{"compound": "Fm-3m KF(100) on R-3m Bi2Se3(0001)", "method": "r2SCAN+rVV10 with HSE06 band edges", "valence offset (film less substrate) [eV]": -1.79}